- Hf3TiC4 (Pm-3m, cubic): DFT (PBEsol) cell volume 93.67 Å³, number of formula units Z 1
- BaMgIn2Ge (Imm2, orthorhombic): HSE12s conventional cell volume 275.9 Å³, number of formula units Z 2, volume per atom 27.59 Å³
- WMoS2Te2 (P-6m2, hexagonal): PBE+D3(BJ) volume of the unit cell 122.5 Å³, number of atoms in the cell 6
- CsKH2Cl4 (I422): OFR2 cell volume 416.3 Å³, number of formula units Z 2
- MnFe3PtNi (Pmm2, orthorhombic): DFT (PBEsol) (remark: doubtful) unit cell volume 69.97 Å³, number of formula units Z 1
- CsAuS (Cmcm): r2SCAN+rVV10 cell volume V (12 atoms) 387.1 Å³
- NbMo (Fd-3m, cubic): LAK unit cell volume (Z = 8) 278.8 Å³, volume per atom 17.43 Å³
- vacancy-ordered double perovskite Cs2TeI6: DFT (PBEsol) unit cell volume (Z = 4) 1560 Å³, volume per atom 43.34 Å³
- Co2NiCu2Al5 (Cm, monoclinic): r2SCAN+rVV10 unit cell volume (20 atoms) 257.8 Å³
- MgZrCu4 (F-43m, cubic): PET-OMat-S (machine-learned potential) volume of the conventional unit cell 350.0 Å³, number of atoms in the cell 24
- AgAl4 (R-3m): HISS volume of the conventional unit cell (hexagonal axes) 245.5 Å³, number of formula units Z 3
- Y4Te3Se3S (C2, monoclinic): MACE-MPA-0 (machine-learned potential) cell volume V 655.3 Å³, number of formula units Z 2
- CsBaSb (P-62m, hexagonal): DFT (r2SCAN) unit cell volume 429.8 Å³, number of atoms in the cell 9
- NaTaO2 (P63/mmc, hexagonal): DFT (r2SCAN) cell volume V (8 atoms) 86.64 Å³, volume per atom 10.83 Å³
- 1T-PtSe2: PBE+D3(BJ) unit cell volume 59.35 Å³, number of formula units Z 1
- alpha-NaOH (Cmcm): SevenNet-0 (machine-learned potential) volume of the conventional unit cell 135.1 Å³, number of atoms in the cell 12
- Mg2CdI6 (C2/m, monoclinic): PET-OMat-S+D3(BJ) (machine-learned potential) unit cell volume 618.7 Å³, number of formula units Z 2
- MnTaWO6 (P42nm, tetragonal): r2SCAN+U unit cell volume (Z = 2) 210.1 Å³, volume per atom 11.67 Å³
- Ca2Al2Te5 (P-3m1, trigonal): DFT-LDA unit-cell volume 278.6 Å³, number of atoms in the cell 9
- NbCoP2 (P-6m2): DFT (r2SCAN) cell volume V 110.8 Å³, number of formula units Z 2, volume per atom 13.85 Å³
- CeIn3 (Pm-3m, cubic): LAK conventional cell volume (Z = 1) 112.6 Å³
- BiTeBr (P63mc): rVV10 cell volume (6 atoms) 214.7 Å³
- SrC2 (C2/m, monoclinic): DFT (PBEsol) cell volume (12 atoms) 224.2 Å³
- YbOCl (R-3m, rhombohedral): r2SCAN+rVV10 cell volume (hexagonal axes) 328.3 Å³, number of atoms in the cell 18, volume per atom 18.24 Å³